With PBEsol, we obtain for Ga3P2Sb (P-4m2) a cell volume V of 272.1 Å³ and a number of formula units Z of 2.
With rigid-ion Morse (force field), we obtain for ordered Ba0.5Sr0.5O (Pmma) a cell volume V (8 atoms) of 153.1 Å³.
With r2SCAN, we obtain for Pd5CdSe (P4/mmm) a cell volume V of 114.7 Å³ and a number of atoms in the cell of 7.
With HSEsol, we obtain for In7N3As3Sb (Imm2) a cell volume V of 619.8 Å³ and a number of formula units Z of 2.
Calculations on AuCuMg2Si2 (F222) with PBEsol yield a cell volume V (24 atoms) of 390.0 Å³.
With PBE, we obtain for Sc3InN4 (Pm-3m) a cell volume V of 95.20 Å³, a number of formula units Z of 1 and a volume per atom of 11.90 Å³.
Calculations on HfWO5 (Pmm2) with WC yield a cell volume V (Z = 2) of 197.5 Å³.
Calculations on AuNbCGe (R3m) with PET-MAD-S 1.6 (machine-learned potential) yield a cell volume V (hexagonal axes, Z = 3) of 214.1 Å³.
With PBEsol, we obtain for HfTi2MoC2N2 (C2) a cell volume V of 165.0 Å³ and a number of atoms in the cell of 16.
With LDA, we obtain for MgCdZn4O6 (Cm) a cell volume V of 292.7 Å³, a number of formula units Z of 2 and a volume per atom of 12.20 Å³.
Calculations on ordered In0.25Ga0.25Al0.5Sb (I-4) with PBEsol yield a cell volume V of 484.2 Å³ and a number of atoms in the cell of 16.
Calculations on Ga5PAs3Sb (Imm2) with LDA yield a cell volume V (20 atoms) of 454.7 Å³.